First-principles data

## MgSbSe2I in #12
r²SCAN+rVV10 results
change of the mean refractive index with pressure: 53.19 10⁻³ per GPa
largest stress-optic coefficient: 41.5 per TPa
largest acousto-optic figure of merit for longitudinal sound: 184.24 10⁻¹⁵ s³/kg
largest Brillouin figure n⁷p²/ρv: 4394.1 10⁻⁹ m² s/kg

## CsH2PO4 in P21
r²SCAN+rVV10 results
change of the mean refractive index with pressure: 18.90 10⁻³ per GPa
largest stress-optic coefficient: 7.5 per TPa
largest acousto-optic figure of merit for longitudinal sound: 12.18 10⁻¹⁵ s³/kg
largest Brillouin figure n⁷p²/ρv: 163.9 10⁻⁹ m² s/kg

## Ca3O(CN2)2 in #164
r2SCAN results
change of the mean refractive index with pressure: 4.07 10⁻³ per GPa
largest acousto-optic figure of merit for longitudinal sound: 1.48 10⁻¹⁵ s³/kg
largest Brillouin figure n⁷p²/ρv: 453.3 10⁻⁹ m² s/kg

## Li2AgBiSe3 in #9
r²SCAN+rVV10 results
change of the mean refractive index with pressure: 58.83 10⁻³ per GPa
largest stress-optic coefficient: 68.58 per TPa
largest acousto-optic figure of merit for longitudinal sound: 437.1 10⁻¹⁵ s³/kg
largest Brillouin figure n⁷p²/ρv: 2501.4 10⁻⁹ m² s/kg